[DFT (r2SCAN)] tetragonal AlLiO2 in I-42d, no. 122: shear modulus of elasticity = 60 GPa, modulus of elasticity in tension = 150 GPa
[r2SCAN + spin-orbit coupling] monoclinic Cd2MgTe3 in Cc, no. 9, hole carriers: Seebeck coefficient α for a doping density of 1e+18/cm³ at 900 K = 650 μV K⁻¹, Seebeck coefficient α for a doping density of 1e+19/cm³ at 900 K = 452 μV K⁻¹, Seebeck coefficient α for a doping density of 1e+20/cm³ at 900 K = 259 μV K⁻¹, Seebeck coefficient α for a doping density of 1e+21/cm³ at 900 K = 96 μV K⁻¹
[DFT (r2SCAN)] orthorhombic BaNaP4Rh4 in Cmmm, no. 65: absolute value of eQV_zz/h at the barium nucleus = 35.9 MHz, position of the highest-frequency peak in the barium NQR spectrum = 18.4 MHz, Vzz at the Rh nucleus = 2.57 ×10²¹ V/m², Rh-site field-gradient asymmetry parameter = 0.67
[r2SCAN+rVV10] monoclinic I2O2Sr3 in C2/m, no. 12: enthalpy of formation = -2.55 eV per atom
[r2SCAN + spin-orbit coupling] orthorhombic VZn5 in Cmmm, no. 65: V orbital moment for magnetization along the b axis = -0.034 μ_B, V orbital moment for magnetization along the c axis = -0.030 μ_B
[DFT (r2SCAN)] tetragonal La3Mg in I4/mmm, no. 139: electronic DOS at the Fermi energy = 1.13 per eV per atom
[DFT (r2SCAN)] orthorhombic Ga6Pd in Cmcm, no. 63: occupation n_4d per Pd atom = 9.2, band center ε_4d − EF of occupied Pd states = -3.95 eV, occupation n_4s per Ga atom = 1.1, band center ε_4s − EF of occupied Ga states = -6.14 eV, occupation n_4p per Ga atom = 1.9, band center ε_4p − EF of occupied Ga states = -4.15 eV
[DFT (r2SCAN)] tetragonal Ag2CuRu2 in I4/mmm, no. 139: crystal density = 10.88 g/cc, mean NN distance = 2.630 Å, cell parameter a = 2.761 Å, unit-cell parameter c = 19.28 Å, average of the 13 shortest interatomic distances from the Ru site = 2.812 Å
[r2SCAN+rVV10] NiBr2(0001) with a Nb3Te(111) overlayer (remark: this method failed a lab check: work of separation): work of separation = 1.10 J m⁻²
[r2SCAN+rVV10] orthorhombic Fr2MnTe2 in Ibam, no. 72: m*h,∥c = 2.9 m_e, m*h,a = 3.1 m_e
[r2SCAN+rVV10] trigonal Si3N4(10-10) with a Mn3Ga(001) overlayer (remark: this method failed a lab check: work of separation): work of separation = 2.77 J m⁻²
[DFT-PBEsol] tetragonal ordered Cd0.8Zn0.2Se in I-4, no. 82: average volume per atom = 26.9 Å³ per atom
[DFT (r2SCAN)] Co3Te2Se2 in C2/m: 3d-projected local density of states at the Fermi level per eV per cobalt atom = 0.44, 5s-projected local density of states at the Fermi level per eV per tellurium atom = 0.011, 5p-projected local density of states at the Fermi level per eV per tellurium atom = 0.22, 4p-projected local density of states at the Fermi level per eV per selenium atom = 0.21
[r2SCAN + spin-orbit coupling] triclinic C2H6Cl3O2Ta in P-1, no. 2: spin-splitting energy ΔE (VB) = 0.00 meV, valence-band spin-splitting coefficient α = 0.00 eV Å, spin splitting ΔCB = 0.00 meV, conduction-band spin-splitting constant α = 0.00 eV Å
[DFT (r2SCAN)] (103)-oriented tetragonal Co2Ge2Ho surface in I4/mmm, no. 139, Co termination above Ge: vacuum work function = 4.39 eV
[DFT (r2SCAN)] tetragonal AuGaPt6 in P4/mmm, no. 123: bare conduction-electron plasma energy Ep = 5.69 eV, minimum Drude plasma frequency over polarization directions = 5.43 eV, −Re(ε)/Im(ε) at a wavelength of 633 nm = 0.39, solar absorptance αs (opaque) = 30 %, luminous transmittance of a 10 nm thick film = 20 %, width of the photon-energy range with hyperbolic dispersion = 0.00 eV
[DFT (r2SCAN)] tetragonal Ba2InPt4Sb3 in P-4m2, no. 115: enthalpy of formation = -0.89 eV per atom
[r2SCAN+rVV10] monoclinic Ca3Sb4Sr2 in P21/c, no. 14: shear modulus of elasticity = 24.1 GPa, modulus of elasticity in tension = 60.4 GPa, Poisson's ratio σ = 0.25, crystal density = 4.54 g/cc, bulk modulus under hydrostatic loading = 40.0 GPa, universal anisotropy index A^U = 0.18
[DFT (r2SCAN)] monoclinic Ca6S5Se in C2/m, no. 12: elastic stiffness C46 = 9.2 GPa
[DFT (r2SCAN)] Ag2ZnSiSe4 in I-4, Se 3d core level, reference: 2H-NbSe2, in space group 194: binding energy with respect to the top of the valence band = 53.76 eV, core-level binding energy shift = 0.66 eV, ΔBE (initial-state contribution) = -0.04 eV, final-state contribution to the CLS = 0.70 eV
[DFT (r2SCAN)] tetragonal K2LiO4Sb in I-4, no. 82: ΔE(VB1–VB2) = 0.00 eV
[DFT (r2SCAN)] trigonal Ag8Cu in P-31m, no. 162: NN Ag–Ag separation = 2.83 Å, dNN(Cu–Ag) = 2.83 Å
[r2SCAN+rVV10] rhombohedral SbSn2 in R-3m, no. 166: ωp (E ∥ a) = 1.42 eV, ħω_p,b = 1.42 eV, c-axis plasma frequency = 1.27 eV, largest principal value of the plasma frequency tensor = 1.42 eV
[PET-OMat-S (machine-learned potential)] Ni6CuAu in P2/m: enthalpy of formation = 0.09 eV per atom